DFT results

Compound & Symmetry & System & Functional & Result \\
\hline
PbIn$_2$GeTe$_2$ & Cm & biaxially strained by +1% in the (001) plane & r2SCAN+rVV10 & calculated band gap 0.0 eV \\
MoNb$_3$S$_8$ & Pm & - & r2SCAN with the coupling to phonons & r2SCAN Sommerfeld coefficient 35.87 mJ/(mol K²) \\